Computed values

crystal & space group & method & remark & result \\
\hline
SiS2 & P21/c & ensemble Monte Carlo (on r²SCAN's valleys corrected by HSE06) & - & fall of the electrons' velocity between the field of its maximum and twice that field 13 %; maximum drift velocity of electrons 1.00 10⁷ cm/s; field at which electrons reach 90% of their maximum velocity 110 kV/cm; electron mobility along the field by Monte Carlo 160 cm²/(V s); mean energy of electrons at 100 kV/cm 0.068 eV; mean velocity of electrons over their first 50 nm at 100 kV/cm 0.83 10⁷ cm/s \\
YAgOS & Pcca & r²SCAN & - & quadrupole coupling size (O) 0.568 MHz; highest NQR line (O) 0.153 MHz; field gradient Vzz (S) 6.60 ×10²¹ V/m²; field gradient's asymmetry (S) 0.76; quadrupole coupling size (S) 11.1 MHz; highest NQR line (S) 6.05 MHz \\
KAlHfTiO6 & F-43m & HSE & doubtful: it includes the strain energy of another functional's geometry & energy of formation -2.22 eV per atom \\
Ni2Ir & I4/mmm & r²SCAN & - & field gradient Vzz (Ni) -2.21 ×10²¹ V/m²; field gradient's asymmetry (Ni) 0.00; quadrupole coupling size (Ni) 8.67 MHz; highest NQR line (Ni) 4.33 MHz \\